Calculated properties

Formula  Space group  System  Method  Remark  Result
ZnSc₂Se₄ (zinc scandium selenide)  #62  -  DFT (r2SCAN)  -  bulk modulus 64 GPa
Sc₄PN₂  #63  -  DFT (r2SCAN)  metallic, and in good metals electrons carry most of the heat  bulk over shear modulus 1.46; longitudinal sound speed 8.40 km/s; transverse sound speed 5.03 km/s; mean sound speed 5.56 km/s; Debye temperature 679 K; minimum lattice thermal conductivity 1.7 W/(m K)
La2Ti4O11  C2/c  -  DFT (r2SCAN)  -  energy above hull 0.0 meV/atom; cohesive energy 6.94 eV/atom; density 4.98 g/cm³
Bi₂Te₂Se (010)  #11  4.3 Å film  hybrid DFT (HSE06)  -  mean distance to the nearest neighbour 2.775 Å; distance between the film's outermost nuclei 3.551 Å; shortest distance between two atoms 2.642 Å